Calculations on Al2AsBi2In (space group P3m1) with HSE yield a cell volume V (6 atoms) of 184.5 Å³.